Simulation summary

With r²SCAN, we obtain for Rb₂AlTe₃O₁₂ in R3̄m a mean atoms-in-molecules (AIM) basin volume for Rb of 26.6 Å^3, a mean atoms-in-molecules (AIM) basin volume for Al of 3.1 Å^3, a mean atoms-in-molecules (AIM) basin volume for Te of 8.4 Å^3 and a mean atoms-in-molecules (AIM) basin volume for O of 14.2 Å^3. With r²SCAN, we obtain for Ti₂RuPt in P4/mmm a mean atoms-in-molecules (AIM) basin volume for Ti of 9.3 Å^3, a mean atoms-in-molecules (AIM) basin volume for Ru of 19.8 Å^3 and a mean atoms-in-molecules (AIM) basin volume for Pt of 21.6 Å^3. Calculations on BaSrCdSbP in Cmc21 with r²SCAN+rVV10 yield a mean atoms-in-molecules (AIM) basin volume for Ba of 30.7 Å^3, a mean atoms-in-molecules (AIM) basin volume for Sr of 20.2 Å^3, a mean atoms-in-molecules (AIM) basin volume for Cd of 23.9 Å^3, a mean atoms-in-molecules (AIM) basin volume for Sb of 46.5 Å^3 and a mean atoms-in-molecules (AIM) basin volume for P of 37.1 Å^3. Calculations on BiMnS2Cl in Pnma with r²SCAN yield a mean atoms-in-molecules (AIM) basin volume for Bi of 22.7 Å^3, a mean atoms-in-molecules (AIM) basin volume for Mn of 11.7 Å^3, a mean atoms-in-molecules (AIM) basin volume for S of 25.6 Å^3 and a mean atoms-in-molecules (AIM) basin volume for Cl of 27.6 Å^3. With r²SCAN, we obtain for Hf₅PdZn₄ in P4/mmm a mean atoms-in-molecules (AIM) basin volume for Hf of 16.2 Å^3, a mean atoms-in-molecules (AIM) basin volume for Pd of 21.9 Å^3 and a mean atoms-in-molecules (AIM) basin volume for Zn of 18.7 Å^3. With r²SCAN, we obtain for La₅In₂Si in Pbam a mean atoms-in-molecules (AIM) basin volume for La of 27.6 Å^3, a mean atoms-in-molecules (AIM) basin volume for In of 40.0 Å^3 and a mean atoms-in-molecules (AIM) basin volume for Si of 34.5 Å^3. Calculations on LiTl₂MoCl₆ in R3̄m with r²SCAN+U+rVV10 yield a mean atoms-in-molecules (AIM) basin volume for Li of 3.4 Å^3, a mean atoms-in-molecules (AIM) basin volume for Tl of 30.8 Å^3, a mean atoms-in-molecules (AIM) basin volume for Mo of 13.5 Å^3 and a mean atoms-in-molecules (AIM) basin volume for Cl of 27.7 Å^3. Calculations on La₂Ge₂Bi in P4/mbm with r²SCAN+rVV10 yield a mean atoms-in-molecules (AIM) basin volume for La of 24.0 Å^3, a mean atoms-in-molecules (AIM) basin volume for Ge of 26.3 Å^3 and a mean atoms-in-molecules (AIM) basin volume for Bi of 34.8 Å^3.